Calculated properties

trigonal SrGeTeO$_{6}$ in P312
functional: r2SCAN
volume of the unit cell: 121.5 Å³
number of atoms in the cell: 9

PdSe6Br2 in P-1
functional: r2SCAN+rVV10
cell volume V: 240.3 Å³
number of formula units Z: 1

hexagonal V$_{13}$O$_{31}$ in P$\bar{6}$
functional: r2SCAN+D4
volume of the conventional unit cell: 614.2 Å³
number of formula units Z: 1
volume per atom: 13.96 Å³

CdPtNiZn in I-4m2
functional: r2SCAN
cell volume: 116.3 Å³
number of formula units Z: 2

monoclinic Ge$_{4}$Sn$_{2}$SeTe$_{5}$ in Cm
functional: r2SCAN
conventional cell volume (Z = 2): 694.4 Å³

rhombohedral CuTaO$_{3}$ in R$\bar{3}$c
functional: r2SCAN+U
conventional cell volume (hexagonal axes, 30 atoms): 331.8 Å³

tetragonal B$_{3}$N$_{2}$As in I$\bar{4}$m2
functional: PBEsol
cell volume: 97.41 Å³
number of formula units Z: 2

tetragonal Nb$_{2}$Pt$_{3}$ in I4/mmm
functional: PET-OMat-S (machine-learned potential)
unit-cell volume (10 atoms): 168.9 Å³
volume per atom: 16.89 Å³

rhombohedral InGaZnO$_{4}$ in R3m
functional: PBEsol
volume of the unit cell (hexagonal axes, Z = 3): 244.7 Å³

rhombohedral Hf$_{6}$W$_{6}$Bi$_{3}$Sb in R3
functional: PBE
volume of the conventional unit cell (hexagonal axes): 942.1 Å³
number of atoms in the cell: 48

CsCl-type LiHg in Pm$\bar{3}$m
functional: PET-OMAD-S (machine-learned potential)
unit-cell volume (2 atoms): 34.41 Å³

Al2MoTe4 in C2/m
functional: r2SCAN+rVV10
unit cell volume (84 atoms): 2649 Å³

monoclinic Si$_{4}$B$_{4}$O$_{7}$N$_{4}$H$_{2}$ in C2
functional: r2SCAN
volume of the conventional unit cell (84 atoms): 1019 Å³

trigonal Mg$_{2}$Hg$_{4}$SSe$_{5}$ in P3m1
functional: PET-MAD-S 1.6+D3(BJ) (machine-learned potential)
volume of the unit cell: 330.9 Å³
number of atoms in the cell: 12

LaAlO3 in I4/mcm
functional: PBEsol
volume of the unit cell (20 atoms): 215.7 Å³
volume per atom: 10.78 Å³

monoclinic Ga$_{2}$AlP$_{2}$As in Cm
functional: PBEsol
cell volume (Z = 4): 504.7 Å³

tetragonal PuMn$_{2}$Si$_{2}$ in I4/mmm
functional: r2SCAN
unit cell volume: 169.3 Å³
number of formula units Z: 2

monoclinic W$_{2}$Mo$_{2}$Se$_{7}$Te in Pm
functional: MACE-MPA-0+D3(BJ) (machine-learned potential)
unit cell volume: 251.7 Å³
number of formula units Z: 1

ZrRhCuSi2 in I-4m2
functional: PET-OMat-S (machine-learned potential)
unit-cell volume (10 atoms): 149.5 Å³

tetragonal Ti$_{2}$Os$_{4}$GeAs in P4/mmm
functional: r2SCAN
unit cell volume: 114.6 Å³
number of atoms in the cell: 8

tetragonal Li$_{2}$SO$_{4}$ in I$\bar{4}$2m
functional: r2SCAN
unit-cell volume: 160.0 Å³
number of atoms in the cell: 14

tetragonal CaFeCoB$_{2}$ in I$\bar{4}$m2
functional: r2SCAN
unit cell volume: 127.3 Å³
number of formula units Z: 2
volume per atom: 12.73 Å³

tetragonal CaGeO in P4/nmm
functional: SCAN
volume of the unit cell: 99.10 Å³
number of formula units Z: 2

monoclinic TaTiNbW$_{4}$Cr in Cm
functional: r2SCAN
cell volume V (16 atoms): 253.6 Å³